[r2SCAN] viitaniemiite (NaCaAl(PO₄)(OH)F₂): cell volume = 259.7 Å³, number of formula units Z = 2, volume per atom = 10.82 Å³
[r2SCAN] PbTeF₆ (P2₁/c): unit cell volume (32 atoms) = 490.6 Å³
[r2SCAN0] α-quartz BeF2 (P3121): unit cell volume (9 atoms) = 97.11 Å³
[HSE06] Cd3HgZn2Te3Se3 (Cm): unit cell volume (Z = 2) = 720.0 Å³
[r2SCAN+rVV10] ordered Zr₀.₅Ti₀.₅Te₂ (P2/m): volume of the conventional unit cell (6 atoms) = 174.7 Å³
[WC] NaCl-type stannous selenide: unit cell volume (8 atoms) = 216.6 Å³
[LDA] Li2MgBr4 (Cmmm): cell volume (Z = 2) = 301.2 Å³
[PBEsol] fcc elemental tin: cell volume = 105.3 Å³, number of atoms in the cell = 4
[MS-B86bl] InSnAs (F4̄3m): cell volume (12 atoms) = 341.6 Å³
[MACE-MPA-0 (machine-learned potential)] SrCaZr₃O₈ (Cm): unit-cell volume (Z = 2) = 399.6 Å³
[r2SCAN+rVV10] ScSbTe₃ (R3m): volume of the unit cell (hexagonal axes) = 469.5 Å³, number of atoms in the cell = 15
[r2SCAN+rVV10] C₅H₉Br₄FeN₂ (P2₁): unit cell volume (Z = 2) = 608.6 Å³
[r2SCAN] Li₃Mg₅GeSb₃ (R3m): unit cell volume (hexagonal axes, 36 atoms) = 848.5 Å³
[PBEsol] CaCdAsI (Pmm2): unit cell volume (Z = 1) = 149.0 Å³
[PBE] Pb₆S₃SeTe₂ (P2/m): volume of the conventional unit cell (Z = 1) = 364.3 Å³
[r2SCAN+D3(BJ)-ATM] KCa₂TaO₅ (Immm): volume of the conventional unit cell (Z = 2) = 256.3 Å³
[WC] ordered Ga₀.₂₅Al₀.₇₅As (Pmm2): cell volume (8 atoms) = 183.7 Å³, volume per atom = 22.96 Å³
[PET-OMat-S (machine-learned potential)] Sr₃Zn₃SiGe₂ (R32): unit-cell volume (hexagonal axes) = 674.0 Å³, number of formula units Z = 3, volume per atom = 24.96 Å³
[SevenNet-l3i5 (machine-learned potential)] LiIrF₆ (R3̄): cell volume V (hexagonal axes, 24 atoms) = 336.9 Å³
[PET-MAD-S 1.6 (machine-learned potential)] TaWAl6 (P-6m2): unit cell volume (8 atoms) = 122.1 Å³
[SevenNet-0 (machine-learned potential)] Cd₂SSe (Pmc2₁): volume of the unit cell = 224.3 Å³, number of formula units Z = 2
[r2SCAN+U] LiAmVF6 (P-31c): unit cell volume = 241.9 Å³, number of formula units Z = 2, volume per atom = 13.44 Å³
[BEEF-vdW] TaMoCuPt (Pmmm): unit-cell volume = 61.69 Å³, number of atoms in the cell = 4
[PBEsol] KB2NbO6 (R-3): conventional cell volume (hexagonal axes, Z = 3) = 376.9 Å³, volume per atom = 12.56 Å³
[r2SCAN] Hf₃Ir₂In₃ (P6̄2m): volume of the conventional unit cell = 157.6 Å³, number of atoms in the cell = 8, volume per atom = 19.70 Å³
[r2SCAN] Rb2CaH4 (I4/mmm): conventional cell volume = 296.7 Å³, number of formula units Z = 2
[PBEsol] Mn₂FeOsSi₈ (I4/mmm): cell volume V (24 atoms) = 313.1 Å³, volume per atom = 13.05 Å³
[rev-vdW-DF2] ClI (P2₁/c): volume of the conventional unit cell (Z = 4) = 276.4 Å³
[PET-OMat-S (machine-learned potential)] InSb₂Se (P1̄): volume of the conventional unit cell (8 atoms) = 288.4 Å³
[r2SCAN] calcium fluosilicate (CaSiF₆) (R3̄): unit cell volume (hexagonal axes) = 324.5 Å³, number of atoms in the cell = 24
[LDA] CuSe2 (Pa-3): unit cell volume = 214.7 Å³, number of formula units Z = 4, volume per atom = 17.89 Å³
[r2SCAN+D4] NbS2BrCl (Cm): unit-cell volume (Z = 4) = 450.4 Å³